Simulation summary

beta-mercury(I) molybdate by PET-OMat-S+D3(BJ) (machine-learned potential) → unit cell volume (Z = 4) 509.3 Å³
Au1 La1 Si1 [Pmma] by PET-OMAD-S (machine-learned potential) → unit cell volume (Z = 2) 133.8 Å³, volume per atom 22.30 Å³
HfSnAs2 [P-6m2] by DFT-r2SCAN → unit cell volume 184.8 Å³, number of formula units Z 2, volume per atom 23.10 Å³
Cs1 La1 S2 [R3m] by PET-MAD-S 1.6+D3(BJ) (machine-learned potential) → unit cell volume (hexagonal axes) 385.4 Å³, number of formula units Z 3
B2 Be1 S4 [Pc] by HSEsol → unit cell volume 385.6 Å³, number of formula units Z 4
HfSe [I41md] by DFT-PBEsol → unit cell volume (8 atoms) 150.6 Å³, volume per atom 18.83 Å³
Cu2 Se2 Si1 Te2 Zn1 [Fmm2] by DFT-r2SCAN → unit cell volume (32 atoms) 761.6 Å³
ordered Zn₀.₂₅Cd₀.₇₅S₀.₂₅Se₀.₅Te₀.₂₅ [Amm2] by Stillinger-Weber (force field) → unit cell volume 431.5 Å³, number of atoms in the cell 16, volume per atom 26.97 Å³
ordered TiMo₀.₅W₀.₅Co₃Pt₃ [I4̄2m] by MACE-MPA-0 (machine-learned potential) → unit cell volume (32 atoms) 444.5 Å³, volume per atom 13.89 Å³
I1 La2 P1 [P3̄m1] by DFT-r2SCAN → unit cell volume (Z = 1) 127.1 Å³, volume per atom 31.78 Å³
F8 Hf1 Sn2 [C2/m] by r2SCAN+rVV10 → unit cell volume 366.1 Å³, number of atoms in the cell 22
In2 N4 Sn1 Zn1 [I4̄] by TM → unit cell volume (16 atoms) 233.2 Å³
CaMgTl [Pnma] by r2SCAN+rVV10 → unit cell volume 324.0 Å³, number of formula units Z 4
HfTaV2Ge2 [P4mm] by MS-B86bl → unit cell volume (6 atoms) 93.99 Å³
Al2 Ga1 Zr1 [I4/mmm] by SCAN → unit cell volume (8 atoms) 139.1 Å³, volume per atom 17.38 Å³
NiMnSSe [R3m] by PET-OMat-S (machine-learned potential) → unit cell volume (hexagonal axes, Z = 3) 187.2 Å³